Simulation summary

orthorhombic W-Mo compound WMo3 (Cmmm, orthorhombic) | r2SCAN | average interband contribution to Im(ε) in the 800–2500 nm range 19